At the Boltzmann equation in the hybrid HSE06+D3 level, ZrSeS (space group P3m1) (temperature: 300) shows an average lattice thermal conductivity at 300 K from the Boltzmann transport equation (HSE06) of 10.61 W/m-K, a HSE06 Boltzmann-transport lattice thermal conductivity κ_l along the poorest-conducting direction at 300 K of 4.28 W/m-K, a κ_ph anisotropy ratio (max/min, 300 K, HSE06-BTE) of 3.22, a mean relative phonon linewidth at 300 K (BTE, HSE06) of 1.90 % and a coherence fraction κ_C/κ_L at 300 K (HSE06, BTE) of 1.00 %.

At the Boltzmann equation in the hybrid HSE06 level, SnIn₂ZnP₄ (space group I-42m) (temperature: 300) shows an average lattice thermal conductivity at 300 K from the Boltzmann transport equation (HSE06) of 39.53 W/m-K, a HSE06 Boltzmann-transport lattice thermal conductivity κ_l along the poorest-conducting direction at 300 K of 39.44 W/m-K, a κ_ph anisotropy ratio (max/min, 300 K, HSE06-BTE) of 1.01, a mean relative phonon linewidth at 300 K (BTE, HSE06) of 0.32 % and a coherence fraction κ_C/κ_L at 300 K (HSE06, BTE) of 0.17 %.

At the Boltzmann equation in the hybrid HSE06 level, LaGaTeO6 (space group P312) (temperature: 300) shows an average lattice thermal conductivity at 300 K from the Boltzmann transport equation (HSE06) of 7.32 W/m-K, a HSE06 Boltzmann-transport lattice thermal conductivity κ_l along the poorest-conducting direction at 300 K of 6.57 W/m-K, a κ_ph anisotropy ratio (max/min, 300 K, HSE06-BTE) of 1.17, a mean relative phonon linewidth at 300 K (BTE, HSE06) of 1.45 % and a coherence fraction κ_C/κ_L at 300 K (HSE06, BTE) of 2.74 %.